Simulation summary

* CuMg2GaTe4 in I-42m: derived from AMSET without the carriers' screening of phonons (r2SCAN's bands fitted to HSE06's, with spin-orbit coupling), and from the phonons' Boltzmann equation (r2SCAN) peak figure of merit with holes at 600 K for the lattice scaled from 300 K 0.242